First-principles data

With PET-OMAD-S (machine-learned potential), we obtain for γ-Zn3P2O8 in P21/c a unit-cell volume (Z = 2) of 321.1 Å³ and a volume per atom of 12.35 Å³.
Calculations on the barium cadmium magnesium telluride BaCdMgTe3 in Cmcm with PET-MAD-S 1.6 (machine-learned potential) yield a unit-cell volume of 783.8 Å³ and a number of atoms in the cell of 24.
With rSCAN, we obtain for ordered Ga0.5Al0.5 in R-3m (remark: doubtful: the k-mesh, or the interpolation on it, may be too coarse) a unit-cell volume (hexagonal axes) of 100.3 Å³ and a number of atoms in the cell of 6.
Calculations on GeSb2Se4 in R3m with rev-vdW-DF2 yield a unit-cell volume (hexagonal axes) of 545.4 Å³, a number of formula units Z of 3 and a volume per atom of 25.97 Å³.
Calculations on the zirconium titanium zinc carbide ZrTi2ZnC in P4/mmm with r2SCAN meta-GGA yield a unit-cell volume of 78.30 Å³, a number of formula units Z of 1 and a volume per atom of 15.66 Å³.
Calculations on FeRhNi2 intermetallic in P4/mmm with PET-OMat-S (machine-learned potential) yield a unit-cell volume (Z = 1) of 48.29 Å³ and a volume per atom of 12.07 Å³.
With r2SCAN meta-GGA, we obtain for orthorhombic Ca2Si in Pnma a unit-cell volume (Z = 4) of 330.5 Å³.
With PET-OMat-S (machine-learned potential), we obtain for Hf8Al3Pb intermetallic in P422 a unit-cell volume (Z = 1) of 253.4 Å³.
Calculations on rock salt InN with DFT-LDA yield a unit-cell volume of 99.51 Å³ and a number of atoms in the cell of 8.
Calculations on Be3MgS2Te2 in Amm2 with HSE06 hybrid DFT yield a unit-cell volume (Z = 2) of 323.5 Å³.
Calculations on Mo2CuNiAl8 in P4/mmm with r2SCAN meta-GGA yield a unit-cell volume of 207.6 Å³, a number of formula units Z of 1 and a volume per atom of 17.30 Å³.
With r2SCAN meta-GGA, we obtain for CdPb3SeTe3 in Cm a unit-cell volume of 515.9 Å³ and a number of formula units Z of 2.